DFT results

With PBEsol+DMFT, we obtain for Pd<sub>2</sub>Fe<sub>7</sub> (P-31m) (with the lattice vectors of Co<sub>2</sub>Fe<sub>7</sub>) a largest long-lived d-shell local moment in the paramagnetic state of 0.909 Bohr magnetons, a highest instantaneous on-site magnetic moment of the d electrons of 1.991 Bohr magnetons and a quasiparticle mass renormalization of 1.921.

Calculations on K2TiO3 (Imm2) with PBEsol+DMFT yield a largest long-lived d-shell local moment in the paramagnetic state of 0.000 Bohr magnetons and a highest instantaneous on-site magnetic moment of the d electrons of 1.201 Bohr magnetons.

Calculations on CdCoF5 (Immm) (+1.2% shear strain between [010] and [001]) with PBEsol+DMFT yield a largest long-lived d-shell local moment in the paramagnetic state of 3.804 Bohr magnetons and a highest instantaneous on-site magnetic moment of the d electrons of 3.827 Bohr magnetons.

With PBEsol+DMFT, we obtain for B20 MnSi ((001) in-plane biaxial strain of +1.5%) a largest long-lived d-shell local moment in the paramagnetic state of 0.865 Bohr magnetons, a highest instantaneous on-site magnetic moment of the d electrons of 2.071 Bohr magnetons and a quasiparticle mass renormalization of 2.077.

With PBEsol+DMFT, we obtain for V<sub>2</sub>TiWS<sub>8</sub> (Pmm2) a largest long-lived d-shell local moment in the paramagnetic state of 0.689 Bohr magnetons, a highest instantaneous on-site magnetic moment of the d electrons of 1.840 Bohr magnetons and a quasiparticle mass renormalization of 1.504.

Calculations on the point defect V<sub>Ag</sub>[0] (12-fold site) in Ti<sub>2</sub>AgCuAl<sub>2</sub> (Amm2) (36-site supercell) with PBEsol+DMFT yield a largest long-lived d-shell local moment in the paramagnetic state of 0.779 Bohr magnetons and a highest instantaneous on-site magnetic moment of the d electrons of 1.799 Bohr magnetons.

With PBEsol+DMFT, we obtain for the point defect Si<sub>Ga</sub> (site 2 of 4) in La<sub>2</sub>FeGa<sub>10</sub> (Fmmm) (1-in-20 replacement) (remark: not the ground state) a largest long-lived d-shell local moment in the paramagnetic state of 0.987 Bohr magnetons and a highest instantaneous on-site magnetic moment of the d electrons of 1.867 Bohr magnetons.

Calculations on cubic MnZrF<sub>6</sub> ((001) in-plane biaxial strain of +0.5%) with PBEsol+DMFT yield a largest long-lived d-shell local moment in the paramagnetic state of 4.918 Bohr magnetons and a highest instantaneous on-site magnetic moment of the d electrons of 4.926 Bohr magnetons.